Cu2Te4W (#111), 600 K by r2SCAN+rVV10 => κ-weighted median phonon group velocity for transport along the most conductive direction 1.2 km s⁻¹, median lifetime of the phonons responsible for heat conduction along the easiest heat-flow direction 14 ps
CoF2O6S2 (#147), 300 K by r2SCAN+U+rVV10 => median velocity of phonons carrying heat along the worst-conducting direction 1.3 km s⁻¹, median lifetime of heat-carrying phonons along the direction of lowest thermal conductivity 9.3 ps
GaS5ScSr2 (#36), 600 K by r2SCAN => median velocity of phonons carrying heat along the worst-conducting direction 2.2 km s⁻¹, median lifetime of heat-carrying phonons along the direction of lowest thermal conductivity 8.0 ps
AgO6PtTe (#15), 300 K by r2SCAN => κ-weighted median phonon group velocity for transport along the most conductive direction 2.1 km s⁻¹, median lifetime of the phonons responsible for heat conduction along the easiest heat-flow direction 16 ps